When HgK2As in P6_3/mmc is calculated with PET-MAD-S 1.6 (machine-learned potential), the volume of the unit cell (Z = 2) is 251.9 Å³. When CdCa2I6 in P-31m is calculated with r2SCAN+rVV10, the unit-cell volume (Z = 1) is 349.8 Å³. When Fr2AgInBr6 in Fm-3m is calculated with r2SCAN+rVV10, the volume of the conventional unit cell is 1333 Å³ and the number of atoms in the cell is 40. We ran PBEsol on Nb2CaSrO6 in Pmn2_1 and found that its volume of the conventional unit cell (20 atoms) is 250.0 Å³. We ran MEAM (force field) on bcc Al and found that its unit-cell volume (2 atoms) is 33.60 Å³ and its volume per atom is 16.80 Å³. When rock salt LaP in Fm-3m is calculated with PBE, the conventional cell volume is 221.4 Å³, the number of formula units Z is 4 and the volume per atom is 27.67 Å³. When SnGe in P63mc is calculated with r2SCAN, the cell volume V is 115.0 Å³, the number of formula units Z is 2 and the volume per atom is 28.76 Å³. When BaSiCl6 in Fm-3m is calculated with r2SCAN, the unit cell volume (32 atoms) is 1161 Å³. When Rh3CuSr2O8 in Cm is calculated with r2SCAN, the unit cell volume (28 atoms) is 380.8 Å³ and the volume per atom is 13.60 Å³. We ran r2SCAN on BaNaB5O9 in P2_1/c and found that its unit cell volume (Z = 4) is 748.8 Å³ and its volume per atom is 11.70 Å³. We ran PBE+U on FeSn3O2F10 in C2/m and found that its unit cell volume is 433.0 Å³ and its number of formula units Z is 2. When AlY3O6 in R3 is calculated with SevenNet-0 (machine-learned potential), the cell volume V (hexagonal axes) is 391.7 Å³, the number of atoms in the cell is 30 and the volume per atom is 13.06 Å³. We ran vdW-DF3-opt2 on V2Ba3O8 in R-3m and found that its unit-cell volume (hexagonal axes) is 612.3 Å³, its number of atoms in the cell is 39 and its volume per atom is 15.70 Å³. When CuRh2MgB in P4/mmm is calculated with r2SCAN, the volume of the conventional unit cell is 64.97 Å³ and the number of atoms in the cell is 5. When V2Cr3 in I4/mmm is calculated with SevenNet-0 (machine-learned potential), the unit cell volume (10 atoms) is 121.0 Å³. When LuBa2PO6 in Fm-3m is calculated with SevenNet-l3i5+D3(BJ) (machine-learned potential), the unit cell volume (40 atoms) is 511.9 Å³. When half-Heusler NiCrSb is calculated with PBE, the unit cell volume is 204.6 Å³ and the number of formula units Z is 4. We ran r2SCAN on AlGaLiSiSb in R3m and found that its unit cell volume (hexagonal axes) is 326.6 Å³ and its number of atoms in the cell is 15. When EuCaNCl in R3m is calculated with r2SCAN, the unit cell volume (hexagonal axes, 12 atoms) is 240.4 Å³ and the volume per atom is 20.03 Å³. We ran PBE on TiLaNO2 in Pmma and found that its unit cell volume is 125.5 Å³, its number of formula units Z is 2 and its volume per atom is 12.55 Å³. We ran SevenNet-l3i5 (machine-learned potential) on Tc4MgO8 in R-3m and found that its unit-cell volume (hexagonal axes) is 458.1 Å³ and its number of formula units Z is 3. We ran HSE06 on AlZn2YMg in I-4m2 and found that its volume of the unit cell is 198.9 Å³ and its number of atoms in the cell is 10. We ran r2SCAN+rVV10 on SrLi2I4 in C2/m and found that its unit cell volume (14 atoms) is 532.0 Å³. We ran PET-OMat-S (machine-learned potential) on VZrN2 in P-6m2 and found that its volume of the conventional unit cell (4 atoms) is 41.23 Å³. We ran PET-OMAD-S (machine-learned potential) on FeSi-type RuSi in P213 and found that its volume of the unit cell (8 atoms) is 103.0 Å³. We ran r2SCAN on ZnHgBe2TeSe3 in Cm and found that its volume of the unit cell is 732.3 Å³, its number of formula units Z is 4 and its volume per atom is 22.88 Å³. We ran r2SCAN+D3(BJ)-ATM on LaYO3 in R32 and found that its unit cell volume (hexagonal axes) is 477.3 Å³ and its number of atoms in the cell is 30. When NbBaN2O8 in P-3m1 is calculated with r2SCAN, the unit-cell volume (Z = 1) is 158.4 Å³ and the volume per atom is 13.20 Å³. When V2NpO6 in C2/m is calculated with r2SCAN+U, the volume of the conventional unit cell (18 atoms) is 211.0 Å³ and the volume per atom is 11.72 Å³. When HfTi3N4 in C2/m is calculated with PET-OMat-S (machine-learned potential), the cell volume is 163.2 Å³ and the number of atoms in the cell is 16. We ran PBEsol on antifluorite Mg2C and found that its cell volume (12 atoms) is 159.4 Å³. We ran HSE06 on HfS2 in Pca2_1 and found that its unit cell volume is 233.8 Å³ and its number of formula units Z is 4.